Calculated properties

Ruddlesden–Popper Ba3O7Sn2 / the Bethe-Salpeter equation (on r2SCAN's bands) / Bethe-Salpeter binding energy E_b of the first singlet exciton 0.294 eV / E(S_1) − E(T_1) 25.3 meV / f_osc (first bright exciton, optimal polarization) 1.17 per nm³ / total oscillator strength of the first bright excitonic transition 0.78 per nm³ / energy difference ΔE between the first non-dark singlet state and the lowest singlet state 28 meV / splitting between the lowest singlet and the lowest bright exciton 28 meV
Rb4NaEr2(SeO3)F9 (R3m), gap: G0W0 / the Bethe-Salpeter equation (on r2SCAN's bands) / Bethe-Salpeter binding energy E_b of the first singlet exciton 2.298 eV / splitting between the lowest singlet and the lowest bright exciton 0.000 meV / energy difference ΔE between the first non-dark singlet state and the lowest singlet state 0.000 meV / total oscillator strength of the first bright excitonic transition 1.01 per nm³ / f_osc (first bright exciton, optimal polarization) 1.5 per nm³ / E(S_1) − E(T_1) 1145.8 meV
Na3NbO4 (I-43m) / the Bethe-Salpeter equation (on r2SCAN's bands) / Bethe-Salpeter binding energy E_b of the first singlet exciton 1.929 eV / E(S_1) − E(T_1) 517.8 meV / energy difference ΔE between the first non-dark singlet state and the lowest singlet state 164 meV / splitting between the lowest singlet and the lowest bright exciton 460 meV